First-principles data

Compound & Symmetry & Case & Functional & Remark & Result \\
\hline
Ba$_3$Mg$_3$Zn$_8$ & No. 71 & - & r2SCAN meta-GGA & - & mean Bader charge (Ba) 1.11 e; mean Bader charge (Mg) 0.88 e; mean Bader charge (Zn) -0.75 e \\
C40 VSi2 & P6222 & +1% biaxial strain in the (11-20) plane & r2SCAN meta-GGA & - & strain normal to the (11-20) plane -0.330 % \\
CoZnGa & No. 47 & j: 0.2, double counting: fixed, bands: pbesol, kelvin: 600 & PBEsol+DMFT at 600 K with J = 0.2 eV and a fixed double counting & - & magnetic ions' share of the states at the poorer edge of the gap by DMFT, taken as 0 if there is no gap or a wide band sets it 0.00 % \\
Hf$_4$Ge$_2$CN & No. 164 & - & r2SCAN meta-GGA & - & reflectance (450 nm) 52 %; reflectance (550 nm) 49 %; reflectance (633 nm) 52 %; reflectance (650 nm) 52 % \\
KIr$_2$O$_2$Cl$_6$ & No. 71 & - & r2SCAN+rVV10 & - & nearest neighbours (Ir–O) 1.85 Å; nearest neighbours (Ir–Cl) 2.32 Å; nearest neighbours (K–Cl) 3.11 Å \\
Hf$_2$ZrVS$_8$ & No. 10 & phosphorus atom occupying a sulfur lattice site (P$_{\mathrm{S}}$) (next to 2 Hf and 1 V), 1 in 16 & HSE06+D3(BJ) & doubtful: it includes the strain energy of another functional's geometry & substitution energy 2.54 eV \\
KBaHgSb & F-43m & (110) surface, 5.8 Å film & r2SCAN+rVV10 & - & surface ionization energy 2.98 eV \\
GaS/PbFI vdW heterojunction & - & - & r2SCAN+rVV10 & - & binding energy 10.85 meV/Å²; spacing 3.641 Å; interface dipole 0.025 eV \\